Simulation summary

Within DFT (r2SCAN), La2Rh3PdSn4 (P-4m2) is found to have a ħω_p of 3.96 eV, a Fermi velocity v_F (rms) of 4.51 ×10⁵ m/s, a ρλ of 14.9 ×10⁻¹⁶ Ω m², a plasma frequency along the direction where it is lowest of 2.44 eV, a maximum plasma frequency of 4.53 eV and a ρλ along the most favorable axis of 11.3 ×10⁻¹⁶ Ω m².